Formula & Method & Remark & Conduction band offset ΔE$_c$ (positive if lower in AlGaAs$_2$) [eV] & Valence band offset ΔE$_v$ (positive if lower in Al$_{0.8}$B$_{0.2}$O$_{1.5}$) [eV] \\
\hline
film of Al$_{0.8}$B$_{0.2}$O$_{1.5}$ on AlGaAs$_2$ & r²SCAN with hybrid band edges & a learned potential made the glass; this method failed its lab check & 1.812 & 4.135 \\